Crystal & Space group & Theory & Result \\
\hline
Fe$_{3}$IrZr$_{2}$ & P6$_{3}$/mmc & r²SCAN & unit cell volume (Z = 2) 182.4 Å³; volume per atom 15.20 Å³ \\
Ca3PdAl3Ge2 & P-62m & MACE-MPA-0 (machine-learned potential) & unit cell volume (Z = 1) 187.1 Å³; volume per atom 20.79 Å³ \\
Fe7Al3 & C2/m & r²SCAN & unit cell volume 246.2 Å³; number of formula units Z 2 \\
InY$_{2}$ & P$\bar{6}$2m & r²SCAN & unit cell volume (Z = 3) 266.3 Å³; volume per atom 29.59 Å³ \\
NaTe & Pbcn & r2SCAN+rVV10 & unit cell volume (48 atoms) 1425 Å³; volume per atom 29.68 Å³ \\
Br$_{4}$CaRa & P2/c & r2SCAN+rVV10 & unit cell volume (Z = 2) 434.9 Å³; volume per atom 36.24 Å³ \\
BiCaIn$_{2}$Te$_{4}$ & P2/m & r2SCAN+rVV10 & unit cell volume (8 atoms) 255.4 Å³ \\
PtNiSi & P4/nmm & r2SCAN+rVV10 & unit cell volume (6 atoms) 75.18 Å³ \\
O$_{4}$TiV & C222$_{1}$ & r2SCAN+U & unit cell volume (Z = 4) 269.8 Å³; volume per atom 11.24 Å³ \\
ordered Na$_{0.5}$Cs$_{0.5}$CaCl$_{3}$ & R3 & BLYP & unit cell volume (hexagonal axes, 30 atoms) 951.5 Å³ \\
Ba$_{2}$O$_{6}$SnTi & Fm$\bar{3}$m & rigid-ion Morse (force field) & unit cell volume 536.0 Å³; number of atoms in the cell 40 \\
ordered Li$_{0.5}$Na$_{0.5}$PbBr$_{0.5}$Cl$_{2.5}$ & P1 & PBEsol & unit cell volume 268.9 Å³; number of atoms in the cell 10 \\